DFT results

Tl3VO4 in Imm2, orthorhombic | r2SCAN (remark: signs depend on the cell's orientation) | Pockels coefficient (r23) 1.52 pm/V | Pockels coefficient (r42) -1.48 pm/V | Pockels coefficient (r33) -1.30 pm/V | Pockels coefficient (r13) 1.02 pm/V | Pockels coefficient (r51) -0.58 pm/V
SrBiO2(NO3) in Cm | r2SCAN (remark: signs depend on the cell's orientation) | Pockels coefficient (r21) -1.95 pm/V | Pockels coefficient (r42) 1.17 pm/V | Pockels coefficient (r33) -0.93 pm/V | Pockels coefficient (r23) 0.66 pm/V | Pockels coefficient (r62) 0.61 pm/V | Pockels coefficient (r13) 0.38 pm/V
Ag2CuTaTe4 in P-42m, tetragonal | r²SCAN and r²SCAN+rVV10 (remark: signs depend on the cell's orientation) | Pockels coefficient (r63) -0.60 pm/V | Pockels coefficient (r41) -0.20 pm/V
austinite (CaZn(AsO4)(OH)) | r2SCAN (remark: signs depend on the cell's orientation) | Pockels coefficient (r41) 0.07 pm/V | Pockels coefficient (r52) 0.05 pm/V | Pockels coefficient (r63) 0.03 pm/V
γ-SeO2 | r²SCAN and r²SCAN+rVV10 (remark: signs depend on the cell's orientation) | Pockels coefficient (r51) -9.70 pm/V | Pockels coefficient (r33) -8.51 pm/V | Pockels coefficient (r13) -3.20 pm/V | Pockels coefficient (r42) -2.41 pm/V | Pockels coefficient (r23) 0.37 pm/V
Cu2ZnSiSe2S2 in Fmm2, orthorhombic | r2SCAN (remark: signs depend on the cell's orientation) | Pockels coefficient (r42) -1.39 pm/V | Pockels coefficient (r23) -1.20 pm/V | Pockels coefficient (r51) 1.03 pm/V | Pockels coefficient (r33) -0.72 pm/V | Pockels coefficient (r13) 0.66 pm/V
HgAsP in P3m1 | r²SCAN and r²SCAN+rVV10 (remark: signs depend on the cell's orientation) | Pockels coefficient (r33) 2.65 pm/V | Pockels coefficient (r13) -0.63 pm/V | Pockels coefficient (r22) -0.61 pm/V | Pockels coefficient (r51) -0.50 pm/V
Y4C3 in I-43d, cubic | r2SCAN (remark: signs depend on the cell's orientation) | Pockels coefficient (r41) -7.27 pm/V
InAlP2S8 in P222, orthorhombic | r²SCAN and r²SCAN+rVV10 (remark: signs depend on the cell's orientation) | Pockels coefficient (r41) -2.62 pm/V | Pockels coefficient (r52) -1.09 pm/V | Pockels coefficient (r63) -1.04 pm/V
GaAlSe3 in Cc | r²SCAN and r²SCAN+rVV10 (remark: signs depend on the cell's orientation) | Pockels coefficient (r33) 7.75 pm/V | Pockels coefficient (r11) -3.35 pm/V | Pockels coefficient (r23) -2.80 pm/V | Pockels coefficient (r21) 2.70 pm/V | Pockels coefficient (r62) 2.66 pm/V | Pockels coefficient (r42) -2.23 pm/V